First-principles data

Q: What does DFT-PBEsol give for Mg<sub>3</sub>Cu<sub>3</sub>As<sub>4</sub> (P-43m, No. 215)?
A: The calculated bandgap is 0.00 eV.

Q: What does r2SCAN+rVV10 give for Mg<sub>4</sub>CdSe<sub>5</sub> (P3m1, No. 156)?
A: The minimum magnesium–selenium bond distance d<sub>min</sub> is 2.57 Å and the minimum cadmium–selenium bond distance d<sub>min</sub> is 2.62 Å.

Q: What does DFT-r2SCAN give for K<sub>2</sub>PbGeO<sub>4</sub> (Pmn2<sub>1</sub>, No. 31)?
A: The average volume per atom is 18.5 Å3/atom.

Task: estimate the DFT (LDA) result for Y<sub>2</sub>C (yttrium hypocarbide) (R-3m, No. 166).
Answer: formation enthalpy -0.33 eV per atom

Q: What does r2SCAN+rVV10 give for AlSb(BO<sub>3</sub>)<sub>2</sub>(11-1) surface (C2, No. 5)?
A: The surface energy is 0.92 J/m^2.

Task: estimate the DFT-r2SCAN result for SrScO(BO<sub>3</sub>) (Pnma, No. 62) (300 K).
Answer: median mean free path of heat-carrying phonons 21 nm, median heat-carrier speed 3.1 km s⁻¹ and median phonon scattering time for heat-carrying modes 6.9 ps

Q: What does r2SCAN+rVV10 give for BaSr3Sb4Se8F4 (P1)?
A: The formation enthalpy is -1.92 eV per atom.

Task: estimate the PET-OMAD-S (machine-learned potential) result for fergusonite yttrium orthotantalate (C2/c, No. 15) (+3% strain along the [100] axis, no transverse cell relaxation).
Answer: strain energy E<sub>s</sub> 8.839 meV/atom and uniaxial stress σ (positive in tension) 7.401 GPa

Q: What does DFT-HSE06 give for a two-dimensional structure of Mn<sub>2</sub>SSe<sub>2</sub> (180°-twisted bilayer, Se-on-S stacking)?
A: The E<sub>vac</sub> − E<sub>F</sub> is 5.90 eV.

Q: What does r2SCAN+U give for Li<sub>2</sub>FeW<sub>2</sub>O<sub>8</sub> (P-1, No. 2)?
A: The average Li Bader charge is 0.91 e, the average Fe Bader charge is 1.56 e, the average W Bader charge is 3.15 e and the average O Bader charge is -1.21 e.

Q: What does the RPA on formation and cohesion (on r2SCAN's orbitals) give for TaPtSi (Pnma)?
A: The cohesive energy in the random-phase approximation is 6.74 eV per atom and the energy of formation from the elements within the RPA is -0.706 eV per atom.

Task: estimate the DFT-r2SCAN result for TaTiP (Pnma, No. 62).
Answer: N(E) within ~0.4 eV of E<sub>F</sub> 0.379 states/eV per atom

Task: estimate the DFT-r2SCAN result for Ru<sub>5</sub>Ni (P-6m2, No. 187).
Answer: lattice parameter a 2.689 Å, c 12.55 Å, crystallographic density D<sub>x</sub> 11.92 g/cm3, ⟨d<sub>NN</sub>⟩ 2.589 Å, minimum first-shell distance around Ni 2.559 Å and longest center-to-vertex distance in the Ni coordination polyhedron 2.689 Å

Q: What does r2SCAN+rVV10 give for CdC<sub>2</sub>O<sub>4</sub>·3H<sub>2</sub>O (P-1, No. 2)?
A: The V<sub>zz</sub>(Cd) is 3.26 ×10²¹ V/m² and the η<sub>Q</sub>(Cd) is 0.45.

Task: estimate the DFT-r2SCAN result for SrPtIn<sub>2</sub> (Cmcm, No. 63).
Answer: unscreened plasma energy ħω_pl 4.3 eV, rms Fermi velocity √⟨v_F²⟩ 0.65 ×10⁶ m/s, logarithmic moment ω<sub>ln</sub> of the Eliashberg function 9.6 meV, Allen–Dynes root-mean-square phonon frequency ω<sub>2</sub> 11 meV, λ⟨ω²⟩ 43 meV² and phonon energy ħω where cumulative λ(ω) reaches λ/2 10 meV

Q: What does DFT-r2SCAN give for Ni<sub>2</sub>Au<sub>2</sub>In (P4/mbm, No. 127)?
A: The plasma frequency ω<sub>p</sub> is 3.91 eV, the root-mean-square Fermi velocity is 4.56 ×10⁵ m/s, the resistivity–mean free path product (ρλ) is 16.6 ×10⁻¹⁶ Ω m², the ω<sub>p</sub>,min is 3.74 eV, the largest intraband plasma frequency is 4.23 eV and the best-axis ρλ is 15.2 ×10⁻¹⁶ Ω m².